First-principles data

r²SCAN run on trigonal ScTa2O6 (P321) finished: formation energy = -3.18 eV/atom
r²SCANh run on trigonal La7Ti8MoSb8O48 (P312) finished: atomic volume = 13.1 A^3/atom
r²SCAN run on orthorhombic MoIrP (Pnma) finished: first-neighbor distance r(Ir–P) = 2.26 angstrom, first-neighbor distance r(Mo–P) = 2.30 angstrom
r²SCAN+rVV10 shifted to the HSE06 gap run on monoclinic Fr2H2Po (C2/c) finished: energy at which direct absorption first reaches 1 per micrometre = 3.07 eV, calculated absorption threshold measured from the band-gap energy = 0.42 eV, energy at which direct absorption first reaches 10 per micrometre = 3.17 eV, α_direct at λ = 589 nm = 0.00 per μm, theoretical maximum power conversion efficiency of a 0.5 μm thick solar cell from direct absorption = 3.6 %